Computed values

BaScPd2 (P4/nmm) by r2SCAN -> volume of the conventional unit cell (8 atoms) 239.0 Å³, volume per atom 29.88 Å³
CaMg2Ir (Pnma, no. 62) by r2SCAN -> unit cell volume (16 atoms) 344.6 Å³
BaSrUCoO6 (F-43m, no. 216) by PBEsol (remark: doubtful) -> unit cell volume (Z = 4) 551.6 Å³
TiSiC2 (P3m1, no. 156) by PBEsol -> unit-cell volume 186.0 Å³, number of atoms in the cell 16